DFT results

Formula & Symmetry & Case & Theory & Remark & Result \\
\hline
Ba2Zr3O8 & C2/m, #12 & - & r2SCAN & - & vibrational free energy (50 K) 58 meV/atom; vibrational free energy (100 K) 56 meV/atom; vibrational free energy (200 K) 45 meV/atom; vibrational free energy (298 K) 26 meV/atom; vibrational free energy (600 K) -71 meV/atom; vibrational free energy (1000 K) -255 meV/atom \\
MgZnCd2S2Se2 & Pm, #6 & - & r2SCAN & - & volume 24.8 Å³ per atom \\
TbPd2Si2 & I4/mmm, #139 & (001)-oriented surface, half a plane of Tb termination above Si & r2SCAN & - & tensile surface stress averaged over directions 0.7 N/m \\
Tl2AlF5 & Cmcm & - & r2SCAN & - & electron mass (along b) 0.65 m_e; electron mass (along a) 0.65 m_e; electron mass (along c) 1.1 m_e \\
Zr4SnC2P & P-6m2, #187 & - & r2SCAN & - & field gradient Vzz (Sn) -33.1 ×10²¹ V/m²; field gradient's asymmetry (Sn) 0.00; field gradient Vzz (C) 0.18 ×10²¹ V/m²; field gradient's asymmetry (C) 0.00; field gradient Vzz (P) -0.60 ×10²¹ V/m²; field gradient's asymmetry (P) 0.00 \\
Mn5FeGe3 & P63/mcm, #193 & - & r2SCAN & - & density 7.32 g/cm³; energy above competing phases 69 meV/atom; cohesive energy 3.71 eV/atom; states at Fermi level 0.59 per eV per atom \\
NaBaUN3 & C2/c & - & r2SCAN shifted to the HSE06 gap & - & refractive index at long wavelengths 2.46; electronic permittivity 6.05; refractive index at 589 nm 2.72; birefringence at long wavelengths 0.401; birefringence at 589 nm 0.507; onset of direct absorption at 1 per μm 2.41 eV \\
ScTaIr2 & Pm & - & r2SCAN & - & interband ε2 (0.5 eV) 43; interband ε2 (0.75 eV) 40; interband ε2 (1 eV) 39; interband ε2 (1.25 eV) 33; interband ε2 (1.5 eV) 30; interband ε2 (2 eV) 22 \\
C19H17NaO19Zn3 & P1, #1 & - & r2SCAN+rVV10 & - & electrons per atom (filled shells, Zn 3d) 10; band centre from the valence band top (filled shells, Zn 3d) -3.96 eV; electrons per atom (filled shells, H 1s) 0.5; band centre from the valence band top (filled shells, H 1s) -6.01 eV; electrons per atom (filled shells, C 2p) 2.5; band centre from the valence band top (filled shells, C 2p) -4.68 eV \\
LaYTe2 & R3m, #160 & - & r2SCAN+rVV10 & - & interband ε2 (3 eV) 4.1; interband ε2 (5 eV) 8.8 \\
Y3Ni2Ge7 & Cmmm, #65 & - & r2SCAN & - & resistivity times mean free path along worst axis 36.5 ×10⁻¹⁶ Ω m² \\
NaI(100)/CaTiSiO5(100) interface & - & - & r2SCAN+rVV10 with HSE06 band edges & - & valence offset (film less substrate) 2.34 eV; conduction offset (film less substrate) 2.07 eV \\
LiCu3TiS4 & P-43m, #215 & - & PBE+D3 & - & volume 17.6 Å³ per atom \\
Ba2HFI2 & P-4m2 & - & WC & - & calculated band gap 3.49 eV \\
cadmium diphosphide & Pna21, #33 & S_{P} defect, Wyckoff site 4a, x = 0.01, y = 0.73, z = 0.15 & HSE06 & further charges may be stable & transition level above valence band (+1/-1) 1.54 eV; transition level below conduction band (+1/-1) 0.57 eV \\
AlAs3O9 & Cc, #9 & - & r2SCAN & without LO-TO splitting & highest zone-center phonon frequency 1040 cm⁻¹ \\
Ca3GdSb3 & Cc & - & r2SCAN+rVV10 & - & Neel temperature 3.3 K; mean field temperature 4.9 K; Curie Weiss temperature -4.3 K; magnon bandwidth 0.42 meV; fastest magnon speed 0.19 km/s; slowest magnon speed 0.15 km/s \\
LiGaSi & F-43m & - & r2SCAN & without LO-TO splitting & highest zone-center phonon frequency 329 cm⁻¹ \\
ScTiO3 & Pnma, #62 & (102)-oriented surface & r2SCAN & - & surface energy 1.60 J/m² \\
Sc5InN6 & P4/mmm, #123 & biaxially strained by -3% in the (001) plane & r2SCAN & - & strain normal to the (001) plane 2.033 % \\
CaSi3 & I4/mmm, #139 & - & r2SCAN & - & absorption of a small sphere in water (400 to 700 nm) 12 μm²/μm³; absorption of a small sphere in water (700 to 1350 nm) 3.9 μm²/μm³ \\
Zr2RuPtBi2 & I-42d, #122 & - & r2SCAN & - & field gradient Vzz (Zr) 1.41 ×10²¹ V/m²; field gradient's asymmetry (Zr) 0.98; quadrupole coupling size (Zr) 6.01 MHz; highest NQR line (Zr) 1.59 MHz; field gradient Vzz (Ru) 0.47 ×10²¹ V/m²; field gradient's asymmetry (Ru) 0.00 \\
CsCuPTe2Se & P21/c, #14 & temperature: 300 & HSE06 & - & lattice thermal conductivity in its best direction at 300 K by the Boltzmann equation in HSE06 0.40 W/(m K); mean lattice thermal conductivity with one isotope of each element at 300 K by the Boltzmann equation in HSE06 0.27 W/(m K); share of the heat-carrying phonons' scattering that is by four-phonon collisions at 300 K by the Boltzmann equation in HSE06 21.0 %; free path beyond which half of the heat is carried at 300 K by the Boltzmann equation in HSE06 7.0 nm; lattice thermal conductivity along a at 300 K by the Boltzmann equation in HSE06 0.29 W/(m K); lattice thermal conductivity along b at 300 K by the Boltzmann equation in HSE06 0.24 W/(m K) \\
Pd2CuAu & R-3m, #166 & - & r2SCAN & - & interband ε2 (3 eV) 9.5; interband ε2 (5 eV) 5.4 \\
HfSe2(0001)/Si(111) & - & - & r2SCAN+rVV10 & - & shortest distance across 2.40 Å \\
KLaYMnO5 & Imm2, #44 & - & HSE06 & - & largest spin moment on one atom 3.406 μB \\
HfNiSi & Pnma, #62 & - & r2SCAN & - & formation energy -0.91 eV per atom \\
BiRhO3 & C2/m, #12 & - & r2SCAN shifted to the HSE06 gap & - & refractive index at 589 nm (at 45° from c) 2.64; refractive index at 589 nm (at 33° from a) 2.99; refractive index at 589 nm (along b) 3.91 \\
Hf5Ti2B2 & Cmmm & - & r2SCAN & - & net magnetic moment 0.00 μB per atom \\
FeP3 & P-1, #2 & electron carriers & r2SCAN+SOC & The undoped crystal's own electrons and holes change the coefficient by 10 μV/K or more up to 10¹⁸ per cm³ at 600 K and up to 10¹⁹ at 900 K, and the second set's often at heavier doping and lower temperature too. Those values hang on the gap, and on giving electrons and holes the same relaxation time. r2SCAN usually makes a gap too narrow & highest power factor over relaxation time (300 K) 13 ×10¹⁰ W/(m K² s); highest power factor over relaxation time (600 K) 20 ×10¹⁰ W/(m K² s); highest power factor over relaxation time (900 K) 22 ×10¹⁰ W/(m K² s) \\
gallium trifluoride & R-3c, #167 & H_{i} defect, under the most favorable growth conditions for the defect & r2SCAN with HSE06 band edges & further charges may be stable & formation energy with Fermi level at valence band top (charge +1) -3.75 eV; formation energy with Fermi level at valence band top (charge -1) 9.78 eV \\
Bi4Mn6O19 & I23 & - & r2SCAN+U & - & states at the Fermi level per eV per atom of its element (Bi 6s) 0.28; states at the Fermi level per eV per atom of its element (Bi 6p) 0.029; states at the Fermi level per eV per atom of its element (Mn 3d) 0.21; states at the Fermi level per eV per atom of its element (O 2p) 0.40 \\